Task: estimate the HSE06+D3 result for AuSbS₂ in No. 62.
Answer: volume of the unit cell 367.8 Å³ and number of formula units Z 4

Task: estimate the r2SCAN+rVV10 result for Pd₆Ge₂Bi in No. 189.
Answer: volume of the unit cell (Z = 2) 288.4 Å³

Q: What does MACE-MPA-0 (machine-learned potential) give for TaSi₂ in No. 70?
A: The volume of the unit cell is 348.3 Å³ and the number of atoms in the cell is 24.

Q: What does r2SCAN+SOC give for TiWN2 in P-6m2?
A: The volume of the unit cell is 45.42 Å³ and the number of atoms in the cell is 4.

Task: estimate the r2SCAN+rVV10 result for TlTe₂ in No. 164.
Answer: volume of the unit cell (Z = 1) 93.63 Å³

Q: What does optB88-vdW give for NaCa2GaO4 in I-42m?
A: The volume of the unit cell (16 atoms) is 237.1 Å³ and the volume per atom is 14.82 Å³.

Q: What does r2SCAN meta-GGA give for Cu₂NiGeS₄ in No. 5?
A: The volume of the unit cell (Z = 4) is 573.4 Å³ and the volume per atom is 17.92 Å³.

Task: estimate the r2SCAN+rVV10 result for Y₃AsTe₂ in No. 71.
Answer: volume of the unit cell (12 atoms) 329.6 Å³

Task: estimate the OFR2 result for Sr₂AuAl₇ in No. 115.
Answer: volume of the unit cell 213.8 Å³ and number of atoms in the cell 10

Task: estimate the r2SCAN meta-GGA result for B2 ScPt in No. 221.
Answer: volume of the unit cell (2 atoms) 35.48 Å³

Task: estimate the r2SCAN+SOC result for HfPtGe in No. 62.
Answer: volume of the unit cell (Z = 4) 200.9 Å³

Task: estimate the r2SCAN meta-GGA result for Pb₂CdF₆ in No. 15.
Answer: volume of the unit cell (Z = 4) 590.8 Å³ and volume per atom 16.41 Å³

Task: estimate the r2SCAN meta-GGA result for RbHgAs in No. 194.
Answer: volume of the unit cell (6 atoms) 193.9 Å³

Task: estimate the DFT (PBEsol) result for IrPd₃Ge₄ in No. 6.
Answer: volume of the unit cell 125.5 Å³ and number of formula units Z 1

Task: estimate the DFT (PBEsol) result for PdCuIn2Bi4 in P3m1.
Answer: volume of the unit cell (8 atoms) 207.8 Å³ and volume per atom 25.97 Å³

Q: What does r2SCAN meta-GGA give for Zr3NiPt2Ga2Al in Amm2?
A: The volume of the unit cell (Z = 2) is 305.8 Å³.

Task: estimate the r2SCAN meta-GGA result for Be₆P₃N in No. 206.
Answer: volume of the unit cell 911.2 Å³, number of formula units Z 8 and volume per atom 11.39 Å³

Q: What does optB88-vdW give for ZnSnO2 in P4mm?
A: The volume of the unit cell is 69.09 Å³ and the number of formula units Z is 1.

Task: estimate the DFT (PBE) result for Ti₂RuAl in No. 123.
Answer: volume of the unit cell 61.42 Å³ and number of atoms in the cell 4

Task: estimate the PBE+D3(BJ) result for monoclinic GaTe in No. 12.
Answer: volume of the unit cell (24 atoms) 708.4 Å³ and volume per atom 29.52 Å³

Task: estimate the DFT (PBEsol) result for BaCaSn₂O₆ in No. 123.
Answer: volume of the unit cell 135.2 Å³ and number of formula units Z 1

Task: estimate the WC result for TaNbMoNi in No. 216.
Answer: volume of the unit cell (Z = 4) 246.1 Å³

Q: What does PET-OMat-S (machine-learned potential) give for ZrNiGe₂ in No. 71?
A: The volume of the unit cell is 135.9 Å³ and the number of atoms in the cell is 8.

Task: estimate the MACE-MPA-0 (machine-learned potential) result for Ca₂Mn₂P₂N in No. 12.
Answer: volume of the unit cell 223.1 Å³ and number of formula units Z 2

Q: What does r2SCAN+D3(BJ) give for YNbO₄ in No. 65?
A: The volume of the unit cell is 157.9 Å³ and the number of formula units Z is 2.

Q: What does r2SCAN meta-GGA give for WOCl₃ in No. 136?
A: The volume of the unit cell is 469.6 Å³ and the number of atoms in the cell is 20.

Task: estimate the r2SCAN meta-GGA result for Fr2Ag3I2Br3 in C2/m.
Answer: volume of the unit cell 745.7 Å³ and number of atoms in the cell 20

Task: estimate the DFT-LDA result for Ta₂CuAl in No. 139.
Answer: volume of the unit cell (Z = 2) 120.2 Å³

Q: What does WC give for α′-Ag₃In in No. 221?
A: The volume of the unit cell is 72.71 Å³, the number of atoms in the cell is 4 and the volume per atom is 18.18 Å³.

Task: estimate the DFT (PBEsol) result for ZrS₂ in No. 14.
Answer: volume of the unit cell (12 atoms) 238.2 Å³

Task: estimate the HSE06+D3 result for CuBe₂AlTe₄ in No. 121.
Answer: volume of the unit cell 379.7 Å³, number of atoms in the cell 16 and volume per atom 23.73 Å³

Q: What does rVV10 give for Hf2SnS4Te2 in Cm?
A: The volume of the unit cell is 502.2 Å³ and the number of atoms in the cell is 18.